Task: estimate the r²SCAN result for AuPd4La2Sb3 (space group P-4m2).
Answer: La quadrupolar asymmetry parameter η_Q 0.96

Task: estimate the r2SCAN+U result for CeLi2RbBr6 (space group R-3).
Answer: Br quadrupolar asymmetry parameter η_Q 0.50, magnitude of the Br quadrupole coupling constant 25.4 MHz and highest Br NQR frequency 13.2 MHz